{"compound": "MgIrZn2", "space_group": "I-4m2", "method": "r2SCAN-L", "volume of the conventional unit cell [Å³]": 116.8, "number of atoms in the cell": 8}
{"compound": "LiRuO3", "space_group": "Pmmm", "method": "MACE-MPA-0 (machine-learned potential)", "volume of the conventional unit cell [Å³]": 58.91, "number of atoms in the cell": 5, "volume per atom [Å³]": 11.78}
{"compound": "CdIn2S4", "space_group": "Fd-3m", "method": "r2SCAN meta-GGA", "volume of the conventional unit cell (Z = 8) [Å³]": 1302}
{"compound": "Ga5TlSc2", "space_group": "Cmmm", "method": "r2SCAN meta-GGA", "volume of the conventional unit cell (Z = 2) [Å³]": 293.0}
{"compound": "AuMg3", "space_group": "P-3c1", "method": "r2SCAN meta-GGA", "volume of the conventional unit cell (24 atoms) [Å³]": 477.4}
{"compound": "Ba5Hf4Te13", "space_group": "I4/mmm", "method": "MACE-MPA-0 (machine-learned potential)", "volume of the conventional unit cell (Z = 2) [Å³]": 1601}
{"compound": "Ti3Zn2Ga", "space_group": "Cmmm", "method": "SOGGA", "volume of the conventional unit cell [Å³]": 177.6, "number of atoms in the cell": 12}
{"compound": "Ca2HfO4", "space_group": "C2/m", "method": "r2SCAN meta-GGA", "volume of the conventional unit cell [Å³]": 218.1, "number of formula units Z": 2}
{"compound": "MgTiNi4", "space_group": "F-43m", "method": "revTPSS", "volume of the conventional unit cell [Å³]": 294.5, "number of formula units Z": 4}
{"compound": "BiKCs2Cl6", "space_group": "P2_1/c", "method": "r2SCAN+rVV10", "volume of the conventional unit cell [Å³]": 692.2, "number of atoms in the cell": 20}
{"compound": "KEr2CuSe4", "space_group": "Cmcm", "method": "r2SCAN meta-GGA", "volume of the conventional unit cell [Å³]": 800.3, "number of atoms in the cell": 32}
{"compound": "Ti6O", "space_group": "P-31m", "method": "r2SCAN-L", "volume of the conventional unit cell (7 atoms) [Å³]": 106.7}
{"compound": "ordered Sr0.5Ca0.5ZrO3", "space_group": "I-42m", "method": "WC", "volume of the conventional unit cell [Å³]": 267.8, "number of atoms in the cell": 20}
{"compound": "InCoPt2", "space_group": "P4/mmm", "method": "DFT (PBEsol)", "volume of the conventional unit cell (4 atoms) [Å³]": 59.96}
{"compound": "Zr3CN", "space_group": "R-3", "method": "DFT (PBEsol)", "volume of the conventional unit cell (hexagonal axes) [Å³]": 437.8, "number of formula units Z": 6, "volume per atom [Å³]": 14.59}
{"compound": "Rh3Hf2", "space_group": "I4/mmm", "method": "r2SCAN meta-GGA", "volume of the conventional unit cell (10 atoms) [Å³]": 165.2}
{"compound": "HfTe", "space_group": "P-6m2", "method": "GAM", "remark": "doubtful: it relaxed to a cell whose proportions differ from the given one's by over 8%", "volume of the conventional unit cell (2 atoms) [Å³]": 45.71}
{"compound": "InRbBr4", "space_group": "P2_1/c", "method": "DFT (PBEsol)", "volume of the conventional unit cell [Å³]": 410.4, "number of formula units Z": 2, "volume per atom [Å³]": 34.20}
{"compound": "ScNaPBr", "space_group": "R3m", "method": "MACE-MPA-0 (machine-learned potential)", "volume of the conventional unit cell (hexagonal axes) [Å³]": 289.9, "number of atoms in the cell": 12}
{"compound": "Y3BO3S3", "space_group": "P-1", "method": "r2SCAN meta-GGA", "volume of the conventional unit cell [Å³]": 327.8, "number of atoms in the cell": 20}
{"compound": "At2Br", "space_group": "C2", "method": "r2SCAN+D3(BJ)", "volume of the conventional unit cell [Å³]": 514.3, "number of formula units Z": 4}
{"compound": "potassium hexafluoronickelate", "space_group": "Fm-3m", "method": "HSE06 hybrid DFT", "volume of the conventional unit cell (Z = 4) [Å³]": 552.3}
{"compound": "VTaSe5", "space_group": "I4mm", "method": "DFT (PBE)", "volume of the conventional unit cell (14 atoms) [Å³]": 529.3}
{"compound": "Ga2S2Te", "space_group": "Cc", "method": "r2SCAN+D4", "volume of the conventional unit cell (Z = 4) [Å³]": 508.7, "volume per atom [Å³]": 25.43}
{"compound": "thio-LISICON Li4GeS4", "method": "RPBE", "volume of the conventional unit cell (36 atoms) [Å³]": 716.0, "volume per atom [Å³]": 19.89}
{"compound": "hexagonal pentaniobium trisilicide", "method": "r2SCAN meta-GGA", "volume of the conventional unit cell [Å³]": 259.7, "number of formula units Z": 2}
{"compound": "Zn2TiZrSi4", "space_group": "P4mm", "method": "BLYP", "volume of the conventional unit cell [Å³]": 130.8, "number of formula units Z": 1}
{"compound": "SnGeSi2C4", "space_group": "Pm", "method": "DFT (PBEsol)", "volume of the conventional unit cell [Å³]": 96.51, "number of formula units Z": 1}
{"compound": "Bi8Te9", "space_group": "R-3m", "method": "PET-MAD-S 1.6+D3(BJ) (machine-learned potential)", "volume of the conventional unit cell (hexagonal axes, Z = 3) [Å³]": 1778}
{"compound": "GeTi3C3Sn", "space_group": "Amm2", "method": "HISS", "volume of the conventional unit cell [Å³]": 253.3, "number of formula units Z": 2}
{"compound": "Cd4Te3Se", "space_group": "P-43m", "method": "LAK", "volume of the conventional unit cell (8 atoms) [Å³]": 285.4}
{"compound": "Zn4Cd2MgO7", "space_group": "R3m", "method": "DFT (PBEsol)", "volume of the conventional unit cell (hexagonal axes) [Å³]": 541.4, "number of formula units Z": 3, "volume per atom [Å³]": 12.89}